tetragonal lanthanum cobalt boride LaCo2B2 (space group I4/mmm, no. 139), +2% uniaxial strain along [001] by DFT-PBEsol → average strain perpendicular to the loading direction -0.411 %
trigonal GeSi3 (space group P3m1, no. 156), -1.5% uniaxial strain along [0001] by DFT-r2SCAN → average strain perpendicular to the loading direction 0.204 %
cubic zinc telluride (space group F-43m, no. 216), +3% uniaxial strain along [111] by DFT-PBEsol (remark: doubtful) → average strain perpendicular to the loading direction -0.553 %
tetragonal Sn3C2Ge (space group I-4m2, no. 119), +1.5% uniaxial strain along [110] by DFT-PBE → average strain perpendicular to the loading direction -0.461 %
rhombohedral B2AsSb (space group R3m, no. 160), -3% uniaxial strain along [0001] by DFT-PBEsol → average strain perpendicular to the loading direction 0.438 %
tetragonal Hf4Sn2SiGeO16 (space group P-4m2, no. 115), +0.8% uniaxial strain along [110] by DFT-r2SCAN → average strain perpendicular to the loading direction -0.318 %
gamma-titanium aluminide, +1% uniaxial strain along [110] by DFT-PBEsol → average strain perpendicular to the loading direction -0.325 %
6H-silicon carbide, +0.8% uniaxial strain along [0001] by DFT-PBEsol → average strain perpendicular to the loading direction -0.073 %
AlB2-type tantalum diboride, -2.4% uniaxial strain along [11-20] by DFT-PBEsol → average strain perpendicular to the loading direction 0.626 %
tetragonal GeSiC2 (space group P-4m2, no. 115), -1% uniaxial strain along [001] by DFT-PBEsol → average strain perpendicular to the loading direction 0.267 %
trigonal gallium aluminum phosphide GaAlP2 (space group P3m1, no. 156), +2% uniaxial strain along [0001] by DFT-PBEsol → average strain perpendicular to the loading direction -0.365 %
SrMg2N2 (space group P-3m1), +0.8% uniaxial strain along [11-20] by DFT-PBEsol → average strain perpendicular to the loading direction -0.177 %